DFT results

the orthorhombic TaMoB2(111) surface (Amm2) was studied in RPBE (remark: on the TaB side of (111), O next to Ta, H to B and Ta), where its barrier to splitting adsorbed H2O in RPBE equals 0.46 eV, its transition-state energy for splitting H2O in RPBE equals -0.22 eV and its energy of H2O's fragments side by side in RPBE equals -1.55 eV.